* Cs<sub>2</sub>TlMoBr<sub>6</sub> [Fm-3m]: HSE theoretical minimum direct band gap 3.38 eV
* CaNi2(PO4)2 [R-3]: r²SCAN+U T<sub>N</sub> 13 K, T<sub>ord</sub> (mean field) 23 K, Θ<sub>CW</sub> -22 K, magnon bandwidth 5.9 meV, highest magnon speed 3.3 km s⁻¹, minimum spin-wave velocity 0.29 km s⁻¹
* K<sub>2</sub>Co<sub>3</sub>O<sub>6</sub> [C2]: r²SCAN+U convex hull distance ΔE<sub>hull</sub> 25 meV/atom, density ρ 4.53 g/cm^3
* ZnSe(100) (F-43m) with a Pt(100) (Fm-3m) overlayer, coincidence cell 2: r²SCAN+rVV10 shortest film–substrate distance 2.42 Å, dipole-induced potential shift at the interface -0.397 eV
* Sc<sub>3</sub>Ni<sub>3</sub>Ga [Cmcm]: r²SCAN net magnetic moment μ 0.0 μB per atom
* Mg<sub>3</sub>Zr<sub>4</sub> [I4/mmm]: r²SCAN shortest Mg–Mg bond length 3.08 Å, shortest Zr–Zr bond length 3.08 Å
* La<sub>2</sub>YCBi [P4/mmm]: r²SCAN+rVV10 principal EFG component V<sub>zz</sub> at the La site -36.9 ×10²¹ V/m², quadrupole asymmetry parameter for lanthanum 0.01, size of the La NMR quadrupolar coupling C<sub>Q</sub> 184 MHz, maximum lanthanum nuclear quadrupole resonance (NQR) frequency 39.4 MHz, principal EFG component V<sub>zz</sub> at the Y site -27.9 ×10²¹ V/m², quadrupole asymmetry parameter for yttrium 0.00
* Y3MgAl2 [P-3m1]: r²SCAN Y 4d contribution to N(E<sub>F</sub>) in states per eV per Y atom 0.73, Al 3p contribution to N(E<sub>F</sub>) in states per eV per Al atom 0.18
* HfNiPd [Amm2]: r²SCAN Hf 5d contribution to N(E<sub>F</sub>) in states per eV per Hf atom 0.48, Ni 3d contribution to N(E<sub>F</sub>) in states per eV per Ni atom 0.27, Pd 4d contribution to N(E<sub>F</sub>) in states per eV per Pd atom 0.099
* Cr<sub>3</sub>Ru [P4/mmm]: r²SCAN (ρλ)_max (worst transport axis) 16.4 ×10⁻¹⁶ Ω m², spin polarization of the current 26 %
* NiMnFeS<sub>4</sub> [Imma]: r²SCAN orientationally averaged coefficient of linear thermal expansion α<sub>L</sub> at room temperature from fully quasiharmonic r²SCAN calculations 10.8 ppm/K, fraction of the positive contribution to thermal expansion canceled by modes with negative Grüneisen parameters at room temperature (r2SCAN) 0.00 %
* Tl<sub>2</sub>Au<sub>4</sub>S<sub>3</sub> [Pmmn], (101) slab: r²SCAN surface ionization energy 5.2 eV
* dilithium metasilicate [Cmc2<sub>1</sub>]: r²SCAN density ρ 2.55 g/cm^3, energy above the lowest-energy combination of other phases -42 meV/atom, atomization energy per atom 5.46 eV atom⁻¹; vs experimental value: density 2.48 g/cm³
* W<sub>2</sub>Al<sub>5</sub> [P4/mbm]: r²SCAN hyperbolic spectral bandwidth Δ(ħω) 0.00 eV, absorptive part ε<sub>2</sub> of the interband dielectric function averaged from 800 to 2500 nm 44
* LaCeSi3 [Cmcm]: r²SCAN shortest Si–Si bond length 2.36 Å, shortest Ce–Si bond length 3.04 Å, shortest La–Si bond length 3.21 Å
* CoNi<sub>2</sub>InSb [P-6m2], (11-20) slab, 6.2 Å thick film: HSE work function Φ 4.4 eV
* Hf<sub>3</sub>TiPd<sub>12</sub> [P4/mmm]: r²SCAN average volume per atom 16 A^3/atom
* CuAu-type copper indium ditelluride, n-type conduction: r²SCAN with spin–orbit coupling (remark: The undoped crystal's own electrons and holes change the coefficient by 10 μV/K or more up to 10¹⁹ per cm³ at 600 K and up to 10¹⁹ at 900 K, and the second set's often at heavier doping and lower temperature too. Those values hang on the gap, and on giving electrons and holes the same relaxation time. r2SCAN usually makes a gap too narrow. HSE06 gives these bands a gap of 0.63 eV) highest power factor normalised by the relaxation time at room temperature 4.0 ×10¹⁰ W/(m K² s), highest power factor normalised by the relaxation time at 600 K 12 ×10¹⁰ W/(m K² s), highest power factor normalised by the relaxation time at 900 K 26 ×10¹⁰ W/(m K² s)
* CaIn<sub>2</sub>P<sub>2</sub> [R-3m], holes in the valence band: r²SCAN with spin–orbit coupling (remark: The undoped crystal's own electrons and holes change the coefficient by 10 μV/K or more up to 10¹⁸ per cm³ at 900 K, and the second set's often at heavier doping and lower temperature too. Those values hang on the gap, and on giving electrons and holes the same relaxation time. r2SCAN usually makes a gap too narrow. HSE06 gives these bands a gap of 1.12 eV) Seebeck coefficient at room temperature and a carrier concentration of 1e+18 cm⁻³ 366 uV/K, Seebeck coefficient at room temperature and a carrier concentration of 1e+19 cm⁻³ 178 uV/K, Seebeck coefficient at room temperature and a carrier concentration of 1e+20 cm⁻³ 51 uV/K
* Y<sub>3</sub>Cu<sub>3</sub>Zn [C2/m]: r²SCAN average atomic basin volume of yttrium from Bader analysis 17.7 Å3, average atomic basin volume of copper from Bader analysis 23.7 Å3, average atomic basin volume of zinc from Bader analysis 19.2 Å3
* C<sub>10</sub>H<sub>9</sub>Cl<sub>4</sub>N<sub>3</sub>Pt [P2<sub>1</sub>/m]: r²SCAN+rVV10 convex hull distance ΔE<sub>hull</sub> 223 meV/atom, atomization energy per atom 4.79 eV atom⁻¹, density ρ 2.66 g/cm^3, formation energy per atom including spin-orbit coupling -0.204 eV atom⁻¹
* C<sub>18</sub>H<sub>14</sub>F<sub>4</sub>I<sub>2</sub>N<sub>2</sub>S<sub>2</sub> [P-1]: r²SCAN+rVV10 convex hull distance ΔE<sub>hull</sub> 279 meV/atom, atomization energy per atom 4.82 eV atom⁻¹, density ρ 2.08 g/cm^3, formation energy per atom including spin-orbit coupling -0.206 eV atom⁻¹
* KLaP<sub>2</sub>S<sub>6</sub> [P2<sub>1</sub>/c]: r²SCAN rms atomic displacement of potassium per Cartesian direction at 0 K 0.069 Å, rms atomic displacement of lanthanum per Cartesian direction at 0 K 0.039 Å, rms atomic displacement of phosphorus per Cartesian direction at 0 K 0.048 Å, rms atomic displacement of sulfur per Cartesian direction at 0 K 0.058 Å
* Ti<sub>3</sub>B<sub>4</sub> [Immm]: r²SCAN energy of the highest-frequency phonon mode 100 meV
* MnFe<sub>2</sub>Si [Fm-3m], -1.6% (110) biaxial strain: PET-OMat-S (machine-learned potential) wavenumber of the lowest-lying optical phonon at the Brillouin zone centre (negative if imaginary) 271.9 cm-1
* NiPd<sub>2</sub> [I4/mmm]: r²SCAN heat of formation 0.0 eV atom⁻¹
* SrScIn [P4/nmm]: PET-OMAD-S (machine-learned potential) G<sub>H</sub> 17.72 GPa, Young's modulus (Voigt–Reuss–Hill average) 45.22 GPa, elastic stiffness constant C<sub>11</sub> 62.89 GPa, elastic stiffness constant C<sub>12</sub> 9.39 GPa, elastic stiffness constant C<sub>13</sub> 27.22 GPa, elastic stiffness constant C<sub>33</sub> 50.23 GPa
* SrPb<sub>2</sub>Br<sub>6</sub> [R-3m]: r²SCAN+rVV10 shifted to the HSE06 gap zero-frequency electronic refractive index 2.04, electronic dielectric constant 4.17, optical constant n at 589 nm 2.12, long-wavelength refractive-index anisotropy 0.085, birefringence at a wavelength of 589 nm 0.098, Abbe no. 18
* alpha-SnSe [Pnma], +1.6% uniaxial strain along [100], other dimensions held: r²SCAN+rVV10 (remark: without LO-TO splitting) maximum zone-center phonon frequency (no LO-TO splitting) 192 cm-1
* Pt5GaP [P4/mmm], electrons: HSE06 with spin–orbit coupling Seebeck coefficient at 600 K and a carrier concentration of 1e+18 cm⁻³ 2 uV/K, Seebeck coefficient at 600 K and a carrier concentration of 1e+19 cm⁻³ 2 uV/K, Seebeck coefficient at 600 K and a carrier concentration of 1e+20 cm⁻³ 1 uV/K, Seebeck coefficient at 600 K and a carrier concentration of 1e+21 cm⁻³ -8 uV/K
* Ta<sub>2</sub>W<sub>5</sub> [R-3m], (10-14) slab: LDA surface energy σ 3.8 J m-2
* Ca3(BO3)As [P63/mmc], at 600 K: r²SCAN a-axis κ<sub>ph</sub> within one 100 nm crystallite 1.6 W/(m K), κ<sub>L</sub> ∥ b (within one 100 nm grain) 1.6 W/(m K), lattice contribution to the thermal conductivity along c within one grain of size 100 nm 1.3 W/(m K)